Ni5SiAs in P4/mmm, +0.5% uniaxial strain along [001]
functional: HSE03
computed E_g: 0.0 eV

strontium cobalt chloride (SrCoCl4) in I41/a, #88
functional: r²SCAN+U+rVV10
E above hull: 24 meV per atom
D_calc: 3.20 g/cm³

Li2CaNpF8 in C2
functional: r²SCAN+U
computed E_g: 2.5 eV

HoN3O9 in P21/c, #14
functional: r²SCAN+rVV10
in-plane conduction-band effective mass: 2.9 m_e
m_e* (DOS): 3.6 m_e
N_c at 300 K: 1.7e+20 cm^-3
splitting between the lowest and second-lowest conduction bands: 0.06 eV
m_h: 12 m_e
in-plane hole effective mass: 9.2 m_e

Ni2La2AsP in P-6m2, #187
functional: HSE06
computed E_g: 0.0 eV

lead cerium copper chloride (PbCeCu2Cl8) in P-1, #2
functional: r²SCAN+rVV10
density of states at the Fermi energy including spin-orbit interaction: 0.78 per eV per atom

Ti-Ir-Zn compound TiIrZn2 in P21/m, #11
functional: r2SCAN
average Bader volume of Ti: 9.5 Å³
average Bader volume of Ir: 21.7 Å³
average Bader volume of Zn: 13.1 Å³

aluminum vanadium oxide (Al2V2O7) in C2/c, #15, (0 0 1) surface plane, 9.7 Å film
functional: HSE06
maximum local spin moment: 0.869 Bohr magnetons

C11H8AgN3O3S in P-1, #2
functional: r²SCAN+rVV10
volume: 10 Å^3/atom

R-3m HgIn(11-20) on Cmce KO(010)
functional: r²SCAN+rVV10 with HSE06 band edges
remark: this method failed a lab check: a barrier's change between two metals on one substrate
Schottky barrier to the conduction band: 2.32 eV
Schottky barrier to the valence band: 1.92 eV

wurtzite ZnO in P63mc, Si on O's site
functional: the study of a defect (r²SCAN, along one configuration coordinate)
full width at half maximum of the defect emission at 300 K: 0.52 eV
defect Huang-Rhys factor S: 15.6

TiHf3C2As2 in P3m1, #156
functional: r2SCAN
bare plasma frequency ω_pl: 4.23 eV
root-mean-square Fermi velocity: 4.37 ×10⁵ m/s
product of electrical resistivity ρ and carrier mean free path λ: 12.7 ×10⁻¹⁶ Ω m²
minimum unscreened plasma frequency: 2.25 eV
largest principal value of ω_p: 4.93 eV
resistivity scaling figure of merit ρλ for the best axis: 9.48 ×10⁻¹⁶ Ω m²